Computed values

formula & space group & functional & elastic constant C44 [GPa] & Poisson's ratio (Hill average) & longitudinal speed of sound in a polycrystal [km/s] & transverse speed of sound in a polycrystal [km/s] & elastic Debye temperature [K] \\
\hline
MgCdZnTe3 & R3m & SevenNet-l3i5+D3(BJ) (machine-learned potential) & 10.98 & 0.361 & 3.421 & 1.595 & 168.4 \\